Simulation summary

With rev-vdW-DF2, we obtain for CsInBiH (P3m1) an elastic constant C44 of 13.20 GPa, a Poisson's ratio (Hill average) of 0.262, a longitudinal speed of sound in a polycrystal of 2.441 km/s, a transverse speed of sound in a polycrystal of 1.386 km/s and an elastic Debye temperature of 142.8 K.

Calculations on Ga vacancy in Ga4GeSb2Te (I-42m) with r2SCAN+rVV10 with HSE06 band edges yield a transition level above valence band (-2/-3) of 0.61 eV and a transition level below conduction band (-2/-3) of 0.30 eV.

Calculations on Ti3Nb3Si2 (P21/m) (2 + 2 superlattice) with DFT (PBEsol) yield a volume of 15.8 Å³ per atom.

Calculations on tetragonal Ca5Rh2Au intermetallic (I4/mcm) with DFT (r2SCAN) yield a states at the Fermi level of 0.51 per eV per atom.

With DFT (LDA), we obtain for MgNiO2 (P4/mmm) a calculated band gap of 0.00 eV.

Calculations on orthorhombic ZnInON (Pca2_1) with DFT (r2SCAN) yield an electron Frohlich coupling of 0.279, an electron polaron binding of 19 meV, an electron polaron mass of 0.089 m_e, a hole Frohlich coupling of 1.22 and a hole polaron binding of 83 meV.

Calculations on tetragonal Zn4As2IBr (I-4) ((100) in-plane biaxial strain of +1.6%) with MACE-MPA-0 (machine-learned potential) yield a volume of 27.6 Å³ per atom.

Calculations on monoclinic RbLiTiTe3 (rubidium lithium titanium telluride) (P2_1/m) with r2SCAN+rVV10 yield a mean Bader charge (Rb) of 0.79 e, a mean Bader charge (Li) of 0.86 e, a mean Bader charge (Ti) of 1.55 e and a mean Bader charge (Te) of -1.07 e.

With DFT (r2SCAN), we obtain for monoclinic MgYTeSe (Cm) a calculated band gap of 0.00 eV.

With PBE0, we obtain for thortveitite-type Cd2As2O7 (C2/m) an electronic permittivity of 3.17, a lowest optical vibration at Γ of 14 cm⁻¹ and a highest vibration at Γ, with the longitudinal shift of 1022 cm⁻¹.

With r2SCAN with HSE06 band edges, we obtain for Cl on O's site in Y4Hf3O12 (P-1) (site 2i at 0.48 0.12 0.41) a unpaired electrons (charge +1) of 0.00, a unpaired electrons (charge 0) of 1 and a unpaired electrons (charge -1) of 0.00.

Calculations on monoclinic FrPtP (francium platinum phosphide) (P2_1/c) with hybrid DFT (HSE06) yield a calculated band gap of 0.00 eV.

With HSE06+D3, we obtain for a 2D sheet of Sb2SSe2 a calculated band gap of 1.02 eV.

Calculations on orthorhombic BaGeSe2 (Pmc2_1) with r2SCAN+rVV10 shifted to the HSE06 gap yield a refractive index at long wavelengths of 2.90, an electronic permittivity of 8.40, a refractive index at 589 nm of 3.06, a birefringence at long wavelengths of 0.489, a birefringence at 589 nm of 0.822 and an onset of direct absorption at 1 per μm of 1.41 eV.

Calculations on orthorhombic ScHfB4 (scandium hafnium boride) (Immm) with DFT (r2SCAN) yield an energy of formation of -1.00 eV per atom.

With PBE0, we obtain for rhombohedral LuBO3 (R-3c) (remark: without LO-TO splitting) a top optical phonon of 1261 cm⁻¹.

Calculations on tetragonal NaBiF4 (sodium bismuth fluoride) (I4_1/amd) with DFT (PBEsol) (remark: without LO-TO splitting) yield a top optical phonon of 429 cm⁻¹.

With DFT (r2SCAN), we obtain for rhombohedral GdSi62N (R3m) a volume of 20.1 Å³ per atom.

Calculations on AgCuMgSnTe4 (I-4) (-1% uniaxial strain along [001]) with GW (G₀W₀@HSE06) yield a calculated band gap of 0.90 eV.

With r2SCAN+rVV10 with HSE06 band edges, we obtain for the F_Te defect in orthorhombic Cd4TeSe3 (Pmm2) (growth conditions giving the lowest defect formation energy) (remark: further charges may be stable) a formation energy with Fermi level in mid gap of 0.90 eV.

With DFT (r2SCAN), we obtain for monoclinic Sr3Ni4As4 (strontium nickel arsenide) (C2/m) an energy of formation of -0.79 eV per atom.

With DFT (r2SCAN), we obtain for monoclinic SrLaN4 (strontium lanthanum nitride) (C2) an interband ε2 (0.5 eV) of 55, an interband ε2 (0.75 eV) of 13, an interband ε2 (1 eV) of 5.1, an interband ε2 (1.25 eV) of 2.5, an interband ε2 (1.5 eV) of 1.3 and an interband ε2 (2 eV) of 0.61.

With DFT (r2SCAN), we obtain for rhombohedral Pb2Ge3 (lead germanide) (R3m) an energy of formation of 0.21 eV per atom.

Calculations on cubic Y3ScO (yttrium scandium oxide) (Pm-3m) with DFT (r2SCAN) yield a volume of 23.2 Å³ per atom.